Simulation summary

Compound	Symmetry	Case	Method	Remark	Result	experiment
C10H18MgN12O6	P-1	-	r2SCAN+rVV10	-	CBM effective mass 5.80 m₀	-
La4Pt3Ag	Pmm2	-	r2SCAN	-	reflectance (λ = 450 nm) 43 %; reflectance (λ = 550 nm) 41 %; reflectance (λ = 633 nm) 42 %; reflectance (λ = 650 nm) 44 %	-
tetragonal CuGaS2(101) with a rhombohedral CaCN2(11-20) overlayer, fit 2	-	-	r2SCAN+rVV10	-	work of separation W_sep 1.39 J/m2; minimum interfacial distance 1.94 Å; interface dipole potential -1.89 eV	-
amorphous Ge–As–Se (22 at.% Ge, 44 at.% As and 34 at.% Se)	-	-	r2SCAN+rVV10	a learned potential made the glass	mass density (ρ) 4.578 g/cm^3; Young's modulus 25.025 GPa; average coordination number 2.877; mean bond length 2.446 Å; energy of formation ΔEf -0.032 eV per atom	-
ordered W0.25Mo0.75S2	P6_3/mmc	temperature: 300	Boltzmann equation in r2SCAN+rVV10	relaxed again to a volume 9% larger than its try's	average frequency-normalised phonon broadening at room temperature from r2SCAN including dispersion interactions 0.2 %; r2SCAN BTE coherent share of κ_lat at room temperature 0.31 %	-
Mn3Co	Pm-3m	Ir_Co, 1 out of 8	PBEsol	doubtful	energy of substitution -0.12 eV	-
ZnTi0.125Ge0.875O3	R-3	randomly substituted solid solution	r2SCAN	-	mean nearest-neighbour Ti–O distance 1.96 Å; mean nearest-neighbour Ge–O distance 1.90 Å	-
chalcopyrite CuAlSe2	-	-	HSE06	-	length of lattice vector a 5.630 Å; c 11.03 Å; calculated density 4.718 g/cm^3; average nearest-neighbor distance ⟨dNN⟩ 2.410 Å; min. Cu–1NN distance 2.445 Å; longest Cu bond length in the first coordination shell 2.445 Å	a = 5.617, c = 10.92 Å (chalcopyrite, 298 K), density 4.7 g/cm³ (chalcopyrite)
Hf2Au3	I4/mmm	(110) surface plane, film 9.8 angstroms in thickness	HSE06	-	D(E) averaged from about 0.2 eV below to about 0.2 eV above EF 0.326 states/eV per atom	-
Ba2Pd4AuBi3	P-4m2	-	r2SCAN+rVV10	-	average partial charge on barium by Bader partitioning 1.31 e; average partial charge on palladium by Bader partitioning -0.53 e; average partial charge on gold by Bader partitioning -0.51 e; average partial charge on bismuth by Bader partitioning 0.00 e	-
Ca2AlO4	I4/mmm	Zn_Al, 1 out of 5	GAM	doubtful: it includes the strain energy of another functional's geometry	energy of substitution 5.53 eV	-
monoclinic AlNbO4	C2/m	V_Nb	r2SCAN with HSE06 band edges	-	number of unpaired electrons per defect of charge +3 2; number of unpaired electrons per defect of charge +2 1; number of unpaired electrons per defect of charge 0 1; number of unpaired electrons per defect of charge -1 2; number of unpaired electrons per defect of charge -2 1; number of unpaired electrons per defect of charge -3 0.00	-